Calculated properties

Calculations on rhombohedral MgCdTe2 (R3m) with WC yield a volume of the unit cell (hexagonal axes) of 410.0 Å³ and a number of formula units Z of 3.
Calculations on trigonal Ga3PAs2 (P3m1) with rSCAN yield a volume of the unit cell (Z = 1) of 131.4 Å³.
Calculations on orthorhombic InTaO4 (indium orthotantalate) (P21212) with hybrid DFT (HSE06) yield a volume of the unit cell (Z = 2) of 145.8 Å³.
With MACE-MPA-0 (machine-learned potential), we obtain for tetragonal NaBiTe2 (I41/amd) a volume of the unit cell of 529.6 Å³, a number of formula units Z of 4 and a volume per atom of 33.10 Å³.
Calculations on tetragonal ordered In0.25Ga0.75N (P-4m2) with PET-OMat-S+D3(BJ) (machine-learned potential) yield a volume of the unit cell (8 atoms) of 99.89 Å³.
Calculations on hexagonal CaNi3Zn2 (P6/mmm) with DFT (r2SCAN) yield a volume of the unit cell (Z = 1) of 87.24 Å³.
Calculations on γ-indium(II) selenide (R3m) with DFT (LDA) yield a volume of the unit cell (hexagonal axes, Z = 6) of 333.4 Å³.
Calculations on AgBiSbAs5P8 (Pnma) with DFT (LDA) yield a volume of the unit cell (Z = 4) of 1500 Å³ and a volume per atom of 23.43 Å³.
Calculations on rhombohedral Sr2PtGe (R3m) with DFT (LDA) yield a volume of the unit cell (hexagonal axes, Z = 3) of 372.5 Å³.
With DFT (PBE), we obtain for hexagonal MgCd2S3 (P63mc) a volume of the unit cell of 300.9 Å³, a number of formula units Z of 2 and a volume per atom of 25.07 Å³.
With DFT (r2SCAN), we obtain for CrPt2 (P4/mmm) a volume of the unit cell (Z = 4) of 175.7 Å³.
Calculations on Zr2Ti2PdAu (I-4m2) with HISS yield a volume of the unit cell of 445.5 Å³, a number of atoms in the cell of 24 and a volume per atom of 18.56 Å³.
Calculations on tetragonal TaVN (P4/nmm) with DFT (PBE) yield a volume of the unit cell (6 atoms) of 70.32 Å³.
Calculations on tetragonal MgCdSe2 (I-42d) with DFT (PBEsol) yield a volume of the unit cell of 434.3 Å³ and a number of formula units Z of 4.
With PET-OMat-S (machine-learned potential), we obtain for InAl4Sb5 (I-4) a volume of the unit cell (20 atoms) of 627.2 Å³.
With DFT (r2SCAN), we obtain for orthorhombic PtTe (Cmcm) a volume of the unit cell of 175.1 Å³ and a number of formula units Z of 4.